Calculated properties

compound  space group  method  remark  result
BaSn  Cmcm, no. 63  r2SCAN + SOC  The undoped crystal's own electrons and holes change the coefficient by 10 μV/K or more up to 10²⁰ per cm³ at 300 K, up to 10²⁰ at 600 K and up to 10²¹ at 900 K, and the second set's often at heavier doping and lower temperature too. Those values, of which some even have their sign reversed, hang on the overlap, and on giving electrons and holes the same relaxation time. r2SCAN can close a real gap. HSE06 gives these bands no gap  conductivity-to-relaxation-time ratio (undoped, a direction, 300 K) 53 ×10¹⁸ per Ω m s; conductivity-to-relaxation-time ratio (undoped, a direction, 600 K) 55 ×10¹⁸ per Ω m s; conductivity-to-relaxation-time ratio (undoped, a direction, 900 K) 58 ×10¹⁸ per Ω m s; σb/τ (undoped, 300 K) 12 ×10¹⁸ per Ω m s; σb/τ (undoped, 600 K) 14 ×10¹⁸ per Ω m s; σb/τ (undoped, 900 K) 16 ×10¹⁸ per Ω m s
SrCdBi2  I4/mmm, no. 139  r2SCAN + SOC  The undoped crystal's own electrons and holes change the coefficient by 10 μV/K or more up to 10²⁰ per cm³ at 300 K, up to 10²¹ at 600 K and up to 10²¹ at 900 K, and the second set's often at heavier doping and lower temperature too. Those values, of which some even have their sign reversed, hang on the overlap, and on giving electrons and holes the same relaxation time. r2SCAN can close a real gap. HSE06 gives these bands no gap  conductivity-to-relaxation-time ratio (undoped, a direction, 300 K) 120 ×10¹⁸ per Ω m s; conductivity-to-relaxation-time ratio (undoped, a direction, 600 K) 160 ×10¹⁸ per Ω m s; conductivity-to-relaxation-time ratio (undoped, a direction, 900 K) 190 ×10¹⁸ per Ω m s; c-axis electrical conductivity per relaxation time σ/τ of the undoped material at 300 K 14 ×10¹⁸ per Ω m s; c-axis electrical conductivity per relaxation time σ/τ of the undoped material at 600 K 15 ×10¹⁸ per Ω m s; c-axis electrical conductivity per relaxation time σ/τ of the undoped material at 900 K 14 ×10¹⁸ per Ω m s
Ba3SrGe2  Ibam, no. 72  HSE06 + SOC  -  σ/τ (undoped, 300 K) 0.0094 ×10¹⁸ per Ω m s; σ/τ (undoped, 600 K) 0.27 ×10¹⁸ per Ω m s; σ/τ (undoped, 900 K) 1.1 ×10¹⁸ per Ω m s
NaLi3Si6  Pnma, no. 62  HSE06 + SOC  -  c-axis electrical conductivity per relaxation time σ/τ of the undoped material at 300 K 0.00033 ×10¹⁸ per Ω m s; c-axis electrical conductivity per relaxation time σ/τ of the undoped material at 600 K 0.081 ×10¹⁸ per Ω m s; c-axis electrical conductivity per relaxation time σ/τ of the undoped material at 900 K 0.61 ×10¹⁸ per Ω m s
ZrPtSi  Pnma, no. 62  r2SCAN + SOC  The undoped crystal's own electrons and holes change the coefficient by 10 μV/K or more up to 10²¹ per cm³ at 300 K, up to 10²¹ at 600 K and up to 10²¹ at 900 K, and the second set's often at heavier doping and lower temperature too. Those values, of which some even have their sign reversed, hang on the overlap, and on giving electrons and holes the same relaxation time. HSE06 gives these bands no gap  c-axis electrical conductivity per relaxation time σ/τ of the undoped material at 300 K 17 ×10¹⁸ per Ω m s; c-axis electrical conductivity per relaxation time σ/τ of the undoped material at 600 K 25 ×10¹⁸ per Ω m s; c-axis electrical conductivity per relaxation time σ/τ of the undoped material at 900 K 32 ×10¹⁸ per Ω m s
Ca3BiP  Pnma, no. 62  r2SCAN + SOC  The undoped crystal's own electrons and holes change the coefficient by 10 μV/K or more up to 10¹⁸ per cm³ at 900 K, and the second set's often at heavier doping and lower temperature too. Those values hang on the gap, and on giving electrons and holes the same relaxation time. r2SCAN usually makes a gap too narrow  σ/τ (undoped, 600 K) 6.1e-05 ×10¹⁸ per Ω m s; σ/τ (undoped, 900 K) 0.0046 ×10¹⁸ per Ω m s
InSe  I4/mmm, no. 139  HSE06 + SOC  -  conductivity-to-relaxation-time ratio (undoped, a direction, 300 K) 0.20 ×10¹⁸ per Ω m s; conductivity-to-relaxation-time ratio (undoped, a direction, 600 K) 1.9 ×10¹⁸ per Ω m s; conductivity-to-relaxation-time ratio (undoped, a direction, 900 K) 5.1 ×10¹⁸ per Ω m s; c-axis electrical conductivity per relaxation time σ/τ of the undoped material at 300 K 0.39 ×10¹⁸ per Ω m s; c-axis electrical conductivity per relaxation time σ/τ of the undoped material at 600 K 3.6 ×10¹⁸ per Ω m s; c-axis electrical conductivity per relaxation time σ/τ of the undoped material at 900 K 10 ×10¹⁸ per Ω m s
KGaH2  Cmcm, no. 63  r2SCAN + SOC  -  conductivity-to-relaxation-time ratio (undoped, a direction, 900 K) 0.00026 ×10¹⁸ per Ω m s; σb/τ (undoped, 900 K) 0.00037 ×10¹⁸ per Ω m s; c-axis electrical conductivity per relaxation time σ/τ of the undoped material at 900 K 0.0069 ×10¹⁸ per Ω m s
Hf2Pd2AlBi  I-42d, no. 122  HSE06 + SOC  -  conductivity-to-relaxation-time ratio (undoped, a direction, 300 K) 7.1e-05 ×10¹⁸ per Ω m s; conductivity-to-relaxation-time ratio (undoped, a direction, 600 K) 0.045 ×10¹⁸ per Ω m s; conductivity-to-relaxation-time ratio (undoped, a direction, 900 K) 0.51 ×10¹⁸ per Ω m s; c-axis electrical conductivity per relaxation time σ/τ of the undoped material at 300 K 3.6e-05 ×10¹⁸ per Ω m s; c-axis electrical conductivity per relaxation time σ/τ of the undoped material at 600 K 0.029 ×10¹⁸ per Ω m s; c-axis electrical conductivity per relaxation time σ/τ of the undoped material at 900 K 0.37 ×10¹⁸ per Ω m s
SrCaMgP2  Cmc21, no. 36  r2SCAN + SOC  -  conductivity-to-relaxation-time ratio (undoped, a direction, 900 K) 0.0012 ×10¹⁸ per Ω m s; σb/τ (undoped, 900 K) 0.00030 ×10¹⁸ per Ω m s; c-axis electrical conductivity per relaxation time σ/τ of the undoped material at 900 K 0.00072 ×10¹⁸ per Ω m s
Ge2TeSe  Pmc21  r2SCAN + SOC  The undoped crystal's own electrons and holes change the coefficient by 10 μV/K or more up to 10¹⁹ per cm³ at 600 K and up to 10²⁰ at 900 K, and the second set's often at heavier doping and lower temperature too. Those values hang on the gap, and on giving electrons and holes the same relaxation time. r2SCAN usually makes a gap too narrow. HSE06 gives these bands a gap of 0.36 eV  conductivity-to-relaxation-time ratio (undoped, a direction, 300 K) 0.024 ×10¹⁸ per Ω m s; conductivity-to-relaxation-time ratio (undoped, a direction, 600 K) 1.2 ×10¹⁸ per Ω m s; conductivity-to-relaxation-time ratio (undoped, a direction, 900 K) 5.4 ×10¹⁸ per Ω m s; σb/τ (undoped, 300 K) 0.021 ×10¹⁸ per Ω m s; σb/τ (undoped, 600 K) 0.88 ×10¹⁸ per Ω m s; σb/τ (undoped, 900 K) 4.3 ×10¹⁸ per Ω m s
Ag3SbSe2S2  C2, no. 5  HSE06 + SOC  -  undoped electrical conductivity over relaxation time along the best-conducting direction at 600 K 0.00014 ×10¹⁸ per Ω m s; undoped electrical conductivity over relaxation time along the best-conducting direction at 900 K 0.0084 ×10¹⁸ per Ω m s; second-highest principal conductivity over scattering time at 600 K without doping 9e-05 ×10¹⁸ per Ω m s; second-highest principal conductivity over scattering time at 900 K without doping 0.0062 ×10¹⁸ per Ω m s; smallest principal value of intrinsic σ/τ at 600 K 7.1e-05 ×10¹⁸ per Ω m s; smallest principal value of intrinsic σ/τ at 900 K 0.0050 ×10¹⁸ per Ω m s
NdN  Fm-3m  r2SCAN + SOC  The undoped crystal's own electrons and holes change the coefficient by 10 μV/K or more up to 10¹⁹ per cm³ at 300 K, up to 10²⁰ at 600 K and up to 10²⁰ at 900 K, and the second set's often at heavier doping and lower temperature too. Those values, of which some even have their sign reversed, hang on the gap, and on giving electrons and holes the same relaxation time. r2SCAN usually makes a gap too narrow. In the DFT code and without spin-orbit coupling, HSE06 gives these bands a gap of 0.58 eV  σ/τ (undoped, 300 K) 0.59 ×10¹⁸ per Ω m s; σ/τ (undoped, 600 K) 4.0 ×10¹⁸ per Ω m s; σ/τ (undoped, 900 K) 10 ×10¹⁸ per Ω m s
AsTeSe  C2/m, no. 12  HSE06 + SOC  -  smallest principal value of intrinsic σ/τ at 300 K 0.00011 ×10¹⁸ per Ω m s; smallest principal value of intrinsic σ/τ at 600 K 0.030 ×10¹⁸ per Ω m s; smallest principal value of intrinsic σ/τ at 900 K 0.30 ×10¹⁸ per Ω m s
Sb2TeSe2  R3m, no. 160  HSE06 + SOC  -  conductivity-to-relaxation-time ratio (undoped, a direction, 300 K) 0.0027 ×10¹⁸ per Ω m s; conductivity-to-relaxation-time ratio (undoped, a direction, 600 K) 0.16 ×10¹⁸ per Ω m s; conductivity-to-relaxation-time ratio (undoped, a direction, 900 K) 0.95 ×10¹⁸ per Ω m s; c-axis electrical conductivity per relaxation time σ/τ of the undoped material at 300 K 0.0015 ×10¹⁸ per Ω m s; c-axis electrical conductivity per relaxation time σ/τ of the undoped material at 600 K 0.081 ×10¹⁸ per Ω m s; c-axis electrical conductivity per relaxation time σ/τ of the undoped material at 900 K 0.44 ×10¹⁸ per Ω m s
SrGa2P2  R-3m, no. 166  r2SCAN + SOC  The undoped crystal's own electrons and holes change the coefficient by 10 μV/K or more up to 10¹⁸ per cm³ at 600 K and up to 10¹⁹ at 900 K, and the second set's often at heavier doping and lower temperature too. Those values hang on the gap, and on giving electrons and holes the same relaxation time. r2SCAN usually makes a gap too narrow. HSE06 gives these bands a gap of 0.56 eV  σ/τ (undoped, 300 K) 0.0076 ×10¹⁸ per Ω m s; σ/τ (undoped, 600 K) 0.35 ×10¹⁸ per Ω m s; σ/τ (undoped, 900 K) 1.5 ×10¹⁸ per Ω m s